GaHfSbO6 in P212121, No. 19 by r2SCAN+rVV10 -> net magnetization 0.00 μB/atom
MgBeSe2 in P-421m by r2SCAN+rVV10 -> net magnetization 0.00 μB/atom
Gd12Nb3SbO28 in C2/m, No. 12 by r2SCAN meta-GGA (remark: the magnetic order is undecided) -> net magnetization 0.64 μB/atom
MnPt6Ni5 in P2/m, No. 10 by HISS -> net magnetization 1.02 μB/atom
TaPtGa in P63/mmc, No. 194 by r2SCAN meta-GGA -> net magnetization 0.00 μB/atom
Ni3FeS4 in P-43m, No. 215 by r2SCAN meta-GGA -> net magnetization 0.02 μB/atom
TaCu3Po4 in P-43m, No. 215 by r2SCAN+rVV10 -> net magnetization 0.00 μB/atom
K2MnV4O12 in P21/c, No. 14 by r2SCAN+U -> net magnetization 0.26 μB/atom